First-principles data

Crystal & Symmetry & Functional & Result \\
\hline
AgAs2Ga3Se2 & C2 & r2SCAN & volume of the conventional unit cell 381.9 Å³; number of formula units Z 2 \\
Ag2BeSe4Sn & I-4 & r2SCAN+rVV10 & volume of the conventional unit cell (Z = 2) 385.8 Å³ \\
Fe9Sc2Th & R-3m & r2SCAN & volume of the conventional unit cell (hexagonal axes) 534.2 Å³; number of atoms in the cell 36 \\
gamma-Cl2Pd & - & optB86b-vdW & volume of the conventional unit cell (Z = 2) 131.9 Å³ \\
CNNb2 & Cmc21 & BLYP & volume of the conventional unit cell (16 atoms) 189.8 Å³ \\
GeTa & F-43m & PET-OMAD-S (machine-learned potential) & volume of the conventional unit cell (8 atoms) 192.5 Å³; volume per atom 24.07 Å³ \\
BiCaHfO6Sr & Cm & PBEsol & volume of the conventional unit cell (Z = 2) 281.8 Å³; volume per atom 14.09 Å³ \\
Ca3ErO12Ti4 & Pm & r2SCAN+U & volume of the conventional unit cell (20 atoms) 223.6 Å³ \\